Simulation summary

Q: What does r2SCAN meta-GGA give for the neutral point defect V_Se in Dy(SeO₃)Cl (space group Pnma) (Se-rich)?
A: The net magnetic moment change without the 4f contribution is 0.0 μB.